Computed values

| crystal | symmetry | theory | result |
|---|---|---|---|
| Sm-Mn-Fe compound Sm<sub>2</sub>Mn<sub>2</sub>Fe<sub>15</sub> | R-3m, #166 | r2SCAN | shear modulus 48 GPa |
| La-Zn-Ga-Al compound LaZnGa<sub>2</sub>Al | I-4m2, #119 | r2SCAN | shear modulus 46.0 GPa; Young's modulus 115 GPa; Poisson ratio 0.26; density 6.20 g/cm³; hydrostatic bulk modulus 78.9 GPa; universal anisotropy index 0.08 |
| Y<sub>2</sub>Cu<sub>2</sub>GeSi | P-6m2, #187 | r2SCAN | shear modulus 61.0 GPa; Young's modulus 152 GPa; Poisson ratio 0.24; density 5.95 g/cm³; hydrostatic bulk modulus 94.8 GPa; universal anisotropy index 0.52 |
| potassium zinc bromide (K<sub>2</sub>ZnBr<sub>4</sub>) | P2<sub>1</sub>, #4 | r2SCAN+rVV10 | shear modulus 6.2 GPa; Young's modulus 16.3 GPa; Poisson ratio 0.31; density 3.43 g/cm³; hydrostatic bulk modulus 14.2 GPa; universal anisotropy index 1.9 |
| LaRhS3 | Pnma | r2SCAN+rVV10 | shear modulus 49 GPa; Young's modulus 127 GPa |
| Pt-Ag compound Pt<sub>2</sub>Ag | P6<sub>3</sub>/mmc, #194 | r2SCAN | shear modulus 64 GPa; Young's modulus 173 GPa |
| Ca-Ag-Al compound CaAg<sub>2</sub>Al<sub>3</sub> | P6/mmm, #191 | PBEsol | shear modulus 53 GPa; Young's modulus 130 GPa |
| RhGeTe | Pbca | r2SCAN | shear modulus 77.7 GPa; Young's modulus 191 GPa; Poisson ratio 0.23; density 8.45 g/cm³; hydrostatic bulk modulus 118 GPa; universal anisotropy index 0.12 |
| V-Ni-Zn compound VNi<sub>6</sub>Zn | P4/mmm, #123 | r2SCAN | shear modulus 99.8 GPa; Young's modulus 260 GPa; Poisson ratio 0.30; density 8.94 g/cm³; hydrostatic bulk modulus 217 GPa; universal anisotropy index 1.0 |
| Sc2Rh5Ge | Pbam | r2SCAN | shear modulus 84.5 GPa; Young's modulus 221 GPa; Poisson ratio 0.31; density 9.51 g/cm³; hydrostatic bulk modulus 194 GPa; universal anisotropy index 0.38 |
| tungsten rhenium boride (WReB<sub>8</sub>) | P-6m2, #187 | r2SCAN | shear modulus 241 GPa; Young's modulus 576 GPa |
| lutetium magnesium germanide (Lu<sub>2</sub>MgGe<sub>2</sub>) | P4/mbm, #127 | r2SCAN | shear modulus 66.1 GPa; Young's modulus 157 GPa; Poisson ratio 0.19; density 8.27 g/cm³; hydrostatic bulk modulus 83.5 GPa; universal anisotropy index 0.27 |
| scandium manganese germanide (ScMn<sub>6</sub>Ge<sub>6</sub>) | P6/mmm, #191 | r2SCAN | shear modulus 101 GPa; Young's modulus 244 GPa |
| vanadium nickel boride (VNiB) | Cmcm, #63 | r2SCAN | shear modulus 163 GPa; Young's modulus 405 GPa; Poisson ratio 0.24; density 7.04 g/cm³; hydrostatic bulk modulus 262 GPa; universal anisotropy index 0.61 |
| AsTeS<sub>2</sub> | P1, #1 | r2SCAN+rVV10 | shear modulus 5.2 GPa; Young's modulus 12.8 GPa; Poisson ratio 0.24; density 3.81 g/cm³; hydrostatic bulk modulus 7.1 GPa; universal anisotropy index 6.4 |
| C<sub>11</sub>H<sub>5</sub>F<sub>4</sub>NO | P-1, #2 | r2SCAN+rVV10 | shear modulus 5.8 GPa; Young's modulus 15.6 GPa; Poisson ratio 0.34; density 1.86 g/cm³; hydrostatic bulk modulus 13.8 GPa; universal anisotropy index 16 |
| thortveitite-type Mn<sub>2</sub>As<sub>2</sub>O<sub>7</sub> | - | r2SCAN+U | shear modulus 43.0 GPa; Young's modulus 114 GPa; Poisson ratio 0.33; density 4.41 g/cm³; hydrostatic bulk modulus 109 GPa; universal anisotropy index 0.54 |
| La2AgAlS5 | Cmc21 | r2SCAN | shear modulus 28.9 GPa; Young's modulus 75.8 GPa; Poisson ratio 0.31; density 4.78 g/cm³; hydrostatic bulk modulus 64.2 GPa; universal anisotropy index 0.72 |
| GaSi64 | P-43m | r2SCAN | shear modulus 55.2 GPa; Young's modulus 139 GPa; Poisson ratio 0.26; density 2.38 g/cm³; hydrostatic bulk modulus 95.3 GPa; universal anisotropy index 0.24 |
| Ta-Mo-Ir compound TaMoIr<sub>2</sub> | P4/mmm, #123 | r2SCAN | shear modulus 150 GPa; Young's modulus 387 GPa; Poisson ratio 0.29; density 18 g/cm³; hydrostatic bulk modulus 313 GPa; universal anisotropy index 0.87 |
| Co3BeSi4 | R3m | r2SCAN | shear modulus 78 GPa; Young's modulus 207 GPa |
| barium nickel phosphide (BaNi<sub>4</sub>P<sub>2</sub>) | R-3m, #166 | r2SCAN | shear modulus 29.0 GPa; Young's modulus 80.5 GPa; Poisson ratio 0.39; density 6.77 g/cm³; hydrostatic bulk modulus 120 GPa; universal anisotropy index 31 |
| Sc-Cu-Ag compound Sc<sub>4</sub>Cu<sub>3</sub>Ag | P4/mmm, #123 | r2SCAN | shear modulus 41.7 GPa; Young's modulus 109 GPa; Poisson ratio 0.31; density 5.61 g/cm³; hydrostatic bulk modulus 93.7 GPa; universal anisotropy index 0.26 |
| hafnium titanium nitride (HfTi<sub>3</sub>N<sub>2</sub>) | Amm2, #38 | r2SCAN | shear modulus 112 GPa; Young's modulus 285 GPa; Poisson ratio 0.27; density 7.42 g/cm³; hydrostatic bulk modulus 209 GPa |
| SrCu4TiO(PO4)4 | P4212 | r2SCAN | shear modulus 40.1 GPa; Young's modulus 104 GPa; Poisson ratio 0.29; density 4.10 g/cm³; hydrostatic bulk modulus 83.4 GPa; universal anisotropy index 1.1 |
| TiCu2P | I41/amd | r2SCAN | shear modulus 74.9 GPa; Young's modulus 195 GPa; Poisson ratio 0.31; density 6.73 g/cm³; hydrostatic bulk modulus 168 GPa; universal anisotropy index 0.48 |
| barium lanthanum selenide (BaLa<sub>2</sub>Se<sub>4</sub>) | Cmcm, #63 | r2SCAN+rVV10 | shear modulus 21.5 GPa; Young's modulus 56.4 GPa; Poisson ratio 0.31; density 5.35 g/cm³; hydrostatic bulk modulus 50.4 GPa; universal anisotropy index 0.50 |
| Sr<sub>3</sub>BiO<sub>3</sub>Cl<sub>3</sub> | Pnma, #62 | r2SCAN | shear modulus 15.7 GPa; Young's modulus 41.0 GPa; Poisson ratio 0.31; density 4.64 g/cm³; hydrostatic bulk modulus 31.1 GPa; universal anisotropy index 1.1 |
| Nd-Zn compound Nd<sub>6</sub>Zn<sub>5</sub> | I4/mmm, #139 | PBEsol | shear modulus 28 GPa; Young's modulus 73 GPa |
| C<sub>14</sub>H<sub>26</sub>N<sub>4</sub> | P-1, #2 | r2SCAN+rVV10 | shear modulus 5.2 GPa; Young's modulus 13.6 GPa; Poisson ratio 0.30; density 1.23 g/cm³; hydrostatic bulk modulus 11.1 GPa; universal anisotropy index 2.0 |
| double perovskite Ba<sub>2</sub>SmSbO<sub>6</sub> | - | r2SCAN+rVV10 | shear modulus 80 GPa; Young's modulus 203 GPa |
| SrAlGeH | P3m1, #156 | r2SCAN | shear modulus 44 GPa; Young's modulus 103 GPa |